First-principles data

formula & space group & functional & result \\
\hline
monoclinic titanium niobium antimonide (Ti$_{3}$Nb$_{2}$Sb) & C2/m, No. 12 & r2SCAN & volume of the unit cell (Z = 2) 214.2 Å³ \\
tetragonal MgHfPd$_{2}$Bi$_{2}$ intermetallic & I-42d, No. 122 & r2SCAN & volume of the unit cell (24 atoms) 539.8 Å³; volume per atom 22.49 Å³ \\
AgRhF4 & Cmmm & SevenNet-l3i5+D3(BJ) (machine-learned potential) & volume of the unit cell 181.0 Å³; number of atoms in the cell 12 \\
trigonal CsGeBiCl$_{6}$ & P312, No. 149 & HISS & volume of the unit cell 330.4 Å³; number of atoms in the cell 9 \\
CsYTe3O8 & R-3 & HSEsol & volume of the unit cell (hexagonal axes, Z = 6) 1307 Å³ \\
MgHg3ZnS5 & R3m & MACE-MPA-0 (machine-learned potential) & volume of the unit cell (hexagonal axes, 30 atoms) 747.4 Å³; volume per atom 24.91 Å³ \\
FeCrTeO6 & P42nm & r2SCAN+rVV10 & volume of the unit cell 189.0 Å³; number of formula units Z 2 \\
Na3Hg & Fm-3m & WC & volume of the unit cell 443.6 Å³; number of atoms in the cell 16 \\
monoclinic lead tin oxide (PbSn$_{3}$O$_{4}$) & Cm, No. 8 & LDA & volume of the unit cell (Z = 2) 272.4 Å³; volume per atom 17.02 Å³ \\
orthorhombic cadmium mercury sulfide (CdHgS$_{2}$) & Pmc2$_{1}$, No. 26 & r2SCAN & volume of the unit cell 205.8 Å³; number of atoms in the cell 8 \\
Sr3Fe2MoO9 & P-3m1 & r2SCAN+U & volume of the unit cell 184.3 Å³; number of formula units Z 1 \\
rhombohedral GeV$_{2}$F$_{12}$ & R-3, No. 148 & r2SCAN+U+rVV10 & volume of the unit cell (hexagonal axes) 535.1 Å³; number of formula units Z 3; volume per atom 11.89 Å³ \\
TiO2-II & Pbcn & SevenNet-l3i5+D3(BJ) (machine-learned potential) & volume of the unit cell 123.9 Å³; number of atoms in the cell 12; volume per atom 10.33 Å³ \\
antifluorite dimagnesium germanide & - & PBE & volume of the unit cell 265.2 Å³; number of formula units Z 4 \\
rhombohedral Ba$_{8}$PN$_{3}$Br$_{4}$ & R-3m, No. 166 & r2SCAN+rVV10 & volume of the unit cell (hexagonal axes) 1482 Å³; number of formula units Z 3 \\
monoclinic SrGa$_{2}$Sn$_{4}$ intermetallic & Cm, No. 8 & HSE06 & volume of the unit cell 417.5 Å³; number of atoms in the cell 14; volume per atom 29.82 Å³ \\